Calculated properties

We ran r2SCAN on PbCdSSe (space group #160) (remark: doubtful: it includes the strain energy of another functional's geometry) and found that its energy of formation is -0.61 eV/atom.
We ran r2SCAN on K₄CuO₄ (space group #12) and found that its energy of formation is -1.17 eV/atom.
When NaGa₂H₇ (space group #7) is calculated with r2SCAN, the energy of formation is -0.04 eV/atom.
We ran r²SCAN+rVV10 on Ta₇Te₂₄I₁₀ (space group #2) and found that its energy of formation is -0.35 eV/atom.
When LiHgB₃O₆ (space group #2) is calculated with HSE06, the energy of formation is -2.09 eV/atom.
When CePt₂Si₂ (space group #129) is calculated with SevenNet-l3i5 (machine-learned potential), the energy of formation is -1.10 eV/atom.
When AcSeBr (space group #14) is calculated with r2SCAN, the energy of formation is -2.38 eV/atom.
When CsTlSiO₄ (space group #9) is calculated with PBE, the energy of formation is -1.79 eV/atom.
We ran r2SCAN on MgAl₂Ge₂ (space group #164) and found that its energy of formation is -0.13 eV/atom.
When LiAuS (space group #138) is calculated with PBE, the energy of formation is -0.72 eV/atom.
When a freestanding sheet of ordered Cd₀.₅Zn₀.₅Cl₂ (space group #10) (layer number N = 1) is calculated with PET-OMat-S+D3(BJ) (machine-learned potential), the energy of formation is -1.28 eV/atom.
When La₃Ti₂N₆ (space group #139) is calculated with r2SCAN, the energy of formation is -1.63 eV/atom.
We ran r2SCAN on Cr₃Zr₄S₈ (space group #164) and found that its energy of formation is -1.45 eV/atom.
We ran r2SCAN on PdPtS₂ (space group #47) and found that its energy of formation is -0.50 eV/atom.
When Ba₂PdH (space group #123) is calculated with r2SCAN, the energy of formation is -0.46 eV/atom.
We ran PBE on MgBe₂Cl₆ (space group #118) and found that its energy of formation is -1.58 eV/atom.